Computed values

r2SCAN predicts that Mn2NiAl3 (P4/mmm) has a unit-cell volume of 77.34 Å³ and a number of atoms in the cell of 6.

r2SCAN gives hexagonal K4LiTa3O10 (P6_3mc) a unit-cell volume (Z = 2) of 576.0 Å³ and a volume per atom of 16.00 Å³.

MS2 gives α-NaFeO2-type SrHfN2 (R-3m) a unit-cell volume (hexagonal axes, Z = 3) of 169.4 Å³.

PBEsol predicts that CdPbS2 (R3m) has a unit-cell volume (hexagonal axes) of 693.5 Å³ and a number of atoms in the cell of 24.

LDA predicts that In4SbAs3 (P-43m) has a unit-cell volume of 233.0 Å³ and a number of atoms in the cell of 8.

Tersoff (force field) gives orthorhombic Si3C (Cmcm) (remark: doubtful: it relaxed to a cell whose proportions differ from the given one's by over 8%) a unit-cell volume of 229.1 Å³ and a number of formula units Z of 4.

r2SCAN gives Ti2WSi5Ge (C2) a unit-cell volume (Z = 2) of 252.1 Å³.

r2SCAN+rVV10 gives cubic CaAuAs (F-43m) a unit-cell volume (Z = 4) of 275.6 Å³ and a volume per atom of 22.97 Å³.

PBE predicts that monoclinic NiV2Se4 (C2/m) has a unit-cell volume (14 atoms) of 242.2 Å³.

LDA predicts that hexagonal Ni2CuSn (P6_3/mmc) has a unit-cell volume (8 atoms) of 106.0 Å³ and a volume per atom of 13.25 Å³.

rMS-RPBEl predicts that monoclinic LaPtAu2 (C2/c) has a unit-cell volume (16 atoms) of 341.4 Å³.

r2SCAN gives tetragonal Ni2AuCu (P4/mmm) a unit-cell volume of 49.99 Å³ and a number of formula units Z of 1.

r2SCAN gives orthorhombic MoO2F2 (Fmm2) a unit-cell volume of 265.0 Å³ and a number of formula units Z of 4.

SevenNet-0 (machine-learned potential) predicts that tetragonal Sc3Ir2Sn (P4/mmm) has a unit-cell volume of 114.3 Å³ and a number of formula units Z of 1.

r2SCAN+rVV10 gives tetragonal Tl2TiBr6 (P4/mnc) a unit-cell volume (18 atoms) of 535.0 Å³.

r2SCAN predicts that orthorhombic Si2CN2H2 (Cmc2_1) has a unit-cell volume of 256.8 Å³, a number of formula units Z of 4 and a volume per atom of 9.170 Å³.